Computed values

Bi₂Cs₄O₅ (space group Cm) / r2SCAN+rVV10 / electrons per atom (filled shells, O 2p) 5.1 / band centre from the valence band top (filled shells, O 2p) -1.19 eV
CaRuRhAs2 (space group I-4m2) / DFT (r2SCAN) / electrons per atom (filled shells, Ru 4d) 7.5 / band centre from the Fermi level (filled shells, Ru 4d) -2.83 eV / electrons per atom (filled shells, Rh 4d) 8.3 / band centre from the Fermi level (filled shells, Rh 4d) -3.34 eV / electrons per atom (filled shells, As 4s) 1.7 / band centre from the Fermi level (filled shells, As 4s) -12.16 eV